[LDA] tetragonal In2CuLiSe4 (space group I-42m, #121): maximum phonon frequency at Γ (simulation cell) = 400.1 cm^-1
[HSE06] monoclinic C16H16BrF3O2 (space group P2_1, #4): computed bandgap energy = 4.08 eV
[r²SCAN] orthorhombic Sc5Sb2As2 (space group Cmce, #64): bare plasma frequency ωpl = 1.65 eV, root-mean-square Fermi velocity = 1.95 ×10⁵ m/s, interconnect figure of merit ρλ = 38.2 ×10⁻¹⁶ Ω m², ħω_p,min = 1.53 eV, highest plasma frequency ωp in any direction = 1.75 eV, resistivity × MFP along the best axis = 34.5 ×10⁻¹⁶ Ω m²
[HSE06] orthorhombic PuHgFrSe3 (space group Cmcm, #63): computed bandgap energy = 1.73 eV
[the RPA on the bulk modulus (on r²SCAN's orbitals)] B2 ZnTi (space group Pm-3m, #221): random phase approximation (RPA) bulk modulus B = 114 GPa
[r²SCAN] tetragonal Al4AuPt3Sr2 (space group P-4m2, #115): formation energy per atom = -0.96 eV atom⁻¹
[r²SCANh] trigonal TaHfYO6 (space group P312, #149) (remark: without LO-TO splitting): top zone-centre optical mode = 758 cm^-1
[r²SCAN+rVV10 with HSE06 band edges] P213 RuSi(100) on P213 OsSi(100): valence band offset of RuSi with respect to OsSi = -0.189 eV, conduction band offset of RuSi with respect to OsSi = -0.287 eV